[DFT-r2SCAN] Al₅Pt₂Ti (space group No. 139): unit cell volume (16 atoms) = 242.0 Å³
[DFT-PBE] SnGe4STe4 (space group R3m): cell volume V (hexagonal axes) = 832.3 Å³, number of atoms in the cell = 30, volume per atom = 27.74 Å³